crystal  symmetry  system  functional  remark  result  experimental value
PbCd<sub>5</sub>S<sub>2</sub>Se<sub>4</sub>  Cm  -1.5% [010] uniaxial strain  r2SCAN  doubtful  reciprocal of the direction-averaged inverse hole effective mass 1.108 m0  -
MgGeN2  R-3m  -  PBE  -  reciprocal of the direction-averaged inverse hole effective mass 0.704 m0; VRH shear modulus G 144.4 GPa; E<sub>VRH</sub> 344.9 GPa; elastic constant C<sub>11</sub> 433.0 GPa; elastic constant C<sub>12</sub> 107.0 GPa  -
cubic BAs  F-43m  +2% biaxial strain in the (001) plane  PBE+D4  -  reciprocal of the direction-averaged inverse hole effective mass 0.223 m0; strain-induced change in total energy 10.08 meV per atom; mean in-plane stress σ<sub>∥</sub> (positive = tensile) 5.747 GPa  -
rock-salt barium monosulfide  -  (111) plane strained biaxially by -0.75%  r2SCAN  -  reciprocal of the direction-averaged inverse hole effective mass 0.620 m0; strain-induced change in total energy 0.956 meV per atom; mean in-plane stress σ<sub>∥</sub> (positive = tensile) -0.548 GPa  -
LiGaS<sub>2</sub> (lithium gallium disulfide)  P3m1  -  mBJ  doubtful  reciprocal of the direction-averaged inverse hole effective mass 1.176 m0  -
Sc2InN3  P-3m1  on the lattice of Sc2GaN3  PBE  -  reciprocal of the direction-averaged inverse hole effective mass 0.384 m0  -
argutite (germanium(IV) oxide)  -  4 GPa  PBE+D3  -  reciprocal of the direction-averaged inverse hole effective mass 1.313 m0  -
B1 strontium monosulfide  -  -0.5% [001] uniaxial strain  optB86b-vdW  -  reciprocal of the direction-averaged inverse hole effective mass 0.519 m0; strain-induced change in total energy 0.297 meV per atom; σ (uniaxial, tension positive) -0.619 GPa  -
ScGaAlN3  P3m1  -  PBEsol  -  reciprocal of the direction-averaged inverse hole effective mass 0.669 m0; VRH shear modulus G 142.5 GPa; E<sub>VRH</sub> 354.7 GPa; elastic constant C<sub>11</sub> 469.1 GPa; elastic constant C<sub>12</sub> 131.7 GPa  -
GaAl<sub>2</sub>P<sub>3</sub>  I-4m2  -  WC  -  reciprocal of the direction-averaged inverse hole effective mass 0.296 m0  -
GaP (gallium monophosphide)  -  (001) plane strained biaxially by -0.75%  PBE  -  reciprocal of the direction-averaged inverse hole effective mass 0.194 m0; strain-induced change in total energy 0.990 meV per atom; mean in-plane stress σ<sub>∥</sub> (positive = tensile) -1.021 GPa  unstrained GaP (F-43m): hole mass = 0.6 m_e (weighted average)
In2AlN3  P-3m1  -1.2% uniaxial strain along [0001]  PBEsol  -  reciprocal of the direction-averaged inverse hole effective mass 0.690 m0; VRH shear modulus G 120.3 GPa; E<sub>VRH</sub> 302.5 GPa; elastic constant C<sub>11</sub> 369.2 GPa; elastic constant C<sub>12</sub> 137.7 GPa  -
Al2GaInS5O  No. 1  -  PBEsol  doubtful  reciprocal of the direction-averaged inverse hole effective mass 1.038 m0  -
CdCSe<sub>3</sub>  R-3c  -  PBEsol  doubtful: the gap is so narrow that the bands may be inverted  reciprocal of the direction-averaged inverse hole effective mass 0.683 m0  -
Sn<sub>2</sub>Ge<sub>2</sub>S<sub>3</sub>Te  Pm  2D slab, 1L nanosheet  rev-vdW-DF2  -  reciprocal of the direction-averaged inverse hole effective mass 0.796 m0  -
PbSnO<sub>3</sub> (lead metastannate)  P4mm  same cell size and shape as PbTiO<sub>3</sub>  rev-vdW-DF2  -  reciprocal of the direction-averaged inverse hole effective mass 0.683 m0; VRH shear modulus G 67.18 GPa; E<sub>VRH</sub> 180.5 GPa; elastic constant C<sub>11</sub> 353.7 GPa; elastic constant C<sub>12</sub> 134.8 GPa  -
Na<sub>4</sub>H<sub>3</sub>Cl  Pm-3m  -  PBE  -  reciprocal of the direction-averaged inverse hole effective mass 1.407 m0; VRH shear modulus G 16.44 GPa; E<sub>VRH</sub> 39.78 GPa; ω<sub>max</sub>(Γ) of the simulation cell 655.6 cm⁻¹; energy of mixing ΔE<sub>mix</sub> (reference states: NaCl and NaH, both in space group Fm-3m) 69.13 meV per atom; ν<sub>H</sub> 0.210  -
GaAl<sub>2</sub>Sb<sub>3</sub>  I-4m2  -  RPBE  -  reciprocal of the direction-averaged inverse hole effective mass 0.133 m0  -
W<sub>2</sub>SSe<sub>3</sub>  -  2D slab, ΔL/L<sub>0</sub> = +3% along the in-plane direction orthogonal to a shortest lattice vector, other dimensions clamped  PBEsol  -  reciprocal of the direction-averaged inverse hole effective mass 2.063 m0  -
YSc<sub>2</sub>Ga<sub>3</sub>N<sub>6</sub>  Cm  -  r2SCAN  doubtful  reciprocal of the direction-averaged inverse hole effective mass 0.879 m0  -
rock-salt strontium monoxide  -  (111) plane strained biaxially by +0.5%  PBEsol+D3  -  reciprocal of the direction-averaged inverse hole effective mass 0.795 m0; strain-induced change in total energy 0.491 meV per atom; mean in-plane stress σ<sub>∥</sub> (positive = tensile) 0.948 GPa  -
MgZnS2  R3m  -  r2SCAN  -  reciprocal of the direction-averaged inverse hole effective mass 0.509 m0  -
Cu<sub>3</sub>BrI<sub>2</sub>  Cc  -  PBE  -  reciprocal of the direction-averaged inverse hole effective mass 0.457 m0; relative energy vs. Imm2 ordering -0.137 meV per atom  -
NaNO<sub>2</sub> (sodium nitrite)  Imm2  (010) plane strained biaxially by +1%  LDA  doubtful  reciprocal of the direction-averaged inverse hole effective mass 7.976 m0  -